r²SCAN+rVV10 with HSE06 band edges gives Rb$_{2}$PbCl$_{6}$(110) on CuGaS$_{2}$(110) a VBO (Rb$_{2}$PbCl$_{6}$ − CuGaS$_{2}$) of -1.22 eV and a CBO (Rb$_{2}$PbCl$_{6}$ − CuGaS$_{2}$) of -1.13 eV.
PET-OMat-S (machine-learned potential) gives Zr5TiZn2In4 (I4/mmm) an incompressibility of 92 GPa.
HSE06 predicts that Ca substituting for Mg in MgIn2SnAs4 (I-42m) (1 in 4) (remark: doubtful: it includes the strain energy of another functional's geometry) has a ΔE$_{sub}$ of -0.22 eV.
SevenNet-l3i5 (machine-learned potential) gives Y3ZnIn2Al3 (P-62m) an incompressibility of 67 GPa.